DFT results

Calculations on La3Pt2Cu2Si4 in Immm with r2SCAN yield a Cu 3d electron count per atom (filled states) of 9.7, a normalized first moment of the occupied Cu 3d projected density of states about EF of -3.43 eV, a Si 3p electron count per atom (filled states) of 3.0 and a normalized first moment of the occupied Si 3p projected density of states about EF of -3.07 eV.

With r2SCAN, we obtain for Ti₂MnAl in P4/mmm a Ti 3d electron count per atom (filled states) of 3.0, a normalized first moment of the occupied Ti 3d projected density of states about EF of -2.00 eV, a Mn 3d electron count per atom (filled states) of 6.0, a normalized first moment of the occupied Mn 3d projected density of states about EF of -1.75 eV, an Al 3p electron count per atom (filled states) of 2.6 and a normalized first moment of the occupied Al 3p projected density of states about EF of -3.02 eV.

Calculations on Sc₅MgZn₆ in Immm with r2SCAN yield a Sc 3d electron count per atom (filled states) of 2.2, a normalized first moment of the occupied Sc 3d projected density of states about EF of -1.58 eV, a Zn 3d electron count per atom (filled states) of 9.9 and a normalized first moment of the occupied Zn 3d projected density of states about EF of -7.29 eV.

With r2SCAN, we obtain for Mg₂IrCu in Fm3̄m an Ir 5d electron count per atom (filled states) of 8.8, a normalized first moment of the occupied Ir 5d projected density of states about EF of -2.21 eV, a Cu 3d electron count per atom (filled states) of 9.8 and a normalized first moment of the occupied Cu 3d projected density of states about EF of -3.04 eV.

Calculations on Rb₂AsF₆ in Fm3̄m with r2SCAN yield a F 2p electron count per atom (filled states) of 5.5 and an occupied F 2p band center relative to the valence band maximum of -5.43 eV.

With r2SCAN+U, we obtain for CrPaF6 in I4/mmm a F 2p electron count per atom (filled states) of 5.5 and an occupied F 2p band center relative to the valence band maximum of -6.73 eV.

Calculations on La₂NiGeO₆ in P2₁/c with r2SCAN+U yield a Ge 4s electron count per atom (filled states) of 0.6, an occupied Ge 4s band center relative to the valence band maximum of -7.71 eV, a Ge 4p electron count per atom (filled states) of 0.9, an occupied Ge 4p band center relative to the valence band maximum of -4.77 eV, an O 2p electron count per atom (filled states) of 4.9 and an occupied O 2p band center relative to the valence band maximum of -2.43 eV.

Calculations on Sr₃In₈Al₃ in Immm with r2SCAN yield an In 5s electron count per atom (filled states) of 1.2, a normalized first moment of the occupied In 5s projected density of states about EF of -5.69 eV, an In 5p electron count per atom (filled states) of 2.3, a normalized first moment of the occupied In 5p projected density of states about EF of -2.92 eV, an Al 3p electron count per atom (filled states) of 2.1 and a normalized first moment of the occupied Al 3p projected density of states about EF of -3.28 eV.

With r2SCAN+rVV10, we obtain for Tl₂Mg₂USe₆ in C2/m a Tl 6s electron count per atom (filled states) of 1.9, an occupied Tl 6s band center relative to the valence band maximum of -4.01 eV, a Tl 6p electron count per atom (filled states) of 1.0, a U 6d electron count per atom (filled states) of 2.9, a U 5f electron count per atom (filled states) of 2.8 and an occupied U 5f band center relative to the valence band maximum of -0.91 eV.

With r2SCAN+rVV10, we obtain for AcH₂At in P3̄m1 an At 6p electron count per atom (filled states) of 5.1 and an occupied At 6p band center relative to the valence band maximum of -1.25 eV.

Calculations on Mn₃Ni₁₂In in P4/mmm with r2SCAN yield a Mn 3d electron count per atom (filled states) of 5.7, a normalized first moment of the occupied Mn 3d projected density of states about EF of -2.54 eV, a Ni 3d electron count per atom (filled states) of 8.8, a normalized first moment of the occupied Ni 3d projected density of states about EF of -2.02 eV, an In 5s electron count per atom (filled states) of 1.3 and a normalized first moment of the occupied In 5s projected density of states about EF of -6.81 eV.

With r2SCAN+rVV10, we obtain for C14H12BClN2O2 in C2/m a C 2p electron count per atom (filled states) of 2.8, an occupied C 2p band center relative to the valence band maximum of -4.43 eV, a H 1s electron count per atom (filled states) of 0.7, an occupied H 1s band center relative to the valence band maximum of -5.59 eV, a B 2p electron count per atom (filled states) of 1.3 and an occupied B 2p band center relative to the valence band maximum of -3.99 eV.

Calculations on LaNpCl₆ in P6̄ with r2SCAN+U yield a La 5d electron count per atom (filled states) of 1.5, a La 4f electron count per atom (filled states) of 0.2, an occupied La 4f band center relative to the valence band maximum of -2.69 eV, a Np 6d electron count per atom (filled states) of 1.6, a Np 5f electron count per atom (filled states) of 4.2 and an occupied Np 5f band center relative to the valence band maximum of -0.21 eV.

Calculations on C₁₂H₂₀CuN₁₂Na₂O₁₈ in P1̄ with r2SCAN+rVV10 yield a Cu 3d electron count per atom (filled states) of 9.2, an occupied Cu 3d band center relative to the valence band maximum of -2.14 eV, a C 2p electron count per atom (filled states) of 1.7, an occupied C 2p band center relative to the valence band maximum of -7.16 eV, an O 2p electron count per atom (filled states) of 4.8 and an occupied O 2p band center relative to the valence band maximum of -3.77 eV.

Calculations on NbMnPt6 in P4/mmm with r2SCAN yield a Nb 4d electron count per atom (filled states) of 4.0, a normalized first moment of the occupied Nb 4d projected density of states about EF of -3.95 eV, a Mn 3d electron count per atom (filled states) of 5.4, a normalized first moment of the occupied Mn 3d projected density of states about EF of -3.04 eV, a Pt 5d electron count per atom (filled states) of 9.0 and a normalized first moment of the occupied Pt 5d projected density of states about EF of -3.70 eV.

Calculations on La₃IrC₄ in C2/m with r2SCAN yield a C 2p electron count per atom (filled states) of 3.1 and a normalized first moment of the occupied C 2p projected density of states about EF of -4.95 eV.

Calculations on FePd2Pt8 in C2/m with r2SCAN yield a Fe 3d electron count per atom (filled states) of 6.3, a normalized first moment of the occupied Fe 3d projected density of states about EF of -4.09 eV, a Pd 4d electron count per atom (filled states) of 9.2, a normalized first moment of the occupied Pd 4d projected density of states about EF of -2.79 eV, a Pt 5d electron count per atom (filled states) of 8.9 and a normalized first moment of the occupied Pt 5d projected density of states about EF of -3.42 eV.

Calculations on Nb6FeNi in Pm-3 with r2SCAN yield a Nb 4d electron count per atom (filled states) of 4.3, a normalized first moment of the occupied Nb 4d projected density of states about EF of -2.09 eV, a Fe 3d electron count per atom (filled states) of 6.6, a normalized first moment of the occupied Fe 3d projected density of states about EF of -2.47 eV, a Ni 3d electron count per atom (filled states) of 8.7 and a normalized first moment of the occupied Ni 3d projected density of states about EF of -2.21 eV.

Calculations on Sc₂Cu₃ in Fdd2 with r2SCAN yield a Sc 3d electron count per atom (filled states) of 1.9, a normalized first moment of the occupied Sc 3d projected density of states about EF of -1.88 eV, a Cu 3d electron count per atom (filled states) of 9.7 and a normalized first moment of the occupied Cu 3d projected density of states about EF of -3.45 eV.

With r2SCAN, we obtain for NaBe₂(BO₃)F₂ in C2 a B 2p electron count per atom (filled states) of 1.1, an occupied B 2p band center relative to the valence band maximum of -4.02 eV, an O 2p electron count per atom (filled states) of 5.0, an occupied O 2p band center relative to the valence band maximum of -2.61 eV, a F 2p electron count per atom (filled states) of 5.7 and an occupied F 2p band center relative to the valence band maximum of -1.94 eV.

With r2SCAN+rVV10, we obtain for C21H24O11 in P1 a C 2p electron count per atom (filled states) of 2.6, an occupied C 2p band center relative to the valence band maximum of -4.86 eV, a H 1s electron count per atom (filled states) of 0.7, an occupied H 1s band center relative to the valence band maximum of -4.82 eV, an O 2p electron count per atom (filled states) of 4.5 and an occupied O 2p band center relative to the valence band maximum of -3.50 eV.

Calculations on SrCu(SO₄)₂ in P1̄ with r2SCAN+U yield a Cu 3d electron count per atom (filled states) of 9.2, an occupied Cu 3d band center relative to the valence band maximum of -3.15 eV, a S 3p electron count per atom (filled states) of 1.2, an occupied S 3p band center relative to the valence band maximum of -6.28 eV, an O 2p electron count per atom (filled states) of 4.9 and an occupied O 2p band center relative to the valence band maximum of -3.06 eV.

With r2SCAN+rVV10, we obtain for Sr3GaP3 in Cmce a Ga 4s electron count per atom (filled states) of 1.0, an occupied Ga 4s band center relative to the valence band maximum of -7.29 eV, a Ga 4p electron count per atom (filled states) of 2.0, a P 3p electron count per atom (filled states) of 4.5 and an occupied P 3p band center relative to the valence band maximum of -1.50 eV.

With r2SCAN, we obtain for Hf₄CAs₂N in P3̄m1 a Hf 5d electron count per atom (filled states) of 2.8, a normalized first moment of the occupied Hf 5d projected density of states about EF of -3.28 eV, a C 2p electron count per atom (filled states) of 3.4, a normalized first moment of the occupied C 2p projected density of states about EF of -3.41 eV, an As 4s electron count per atom (filled states) of 1.5 and a normalized first moment of the occupied As 4s projected density of states about EF of -11.40 eV.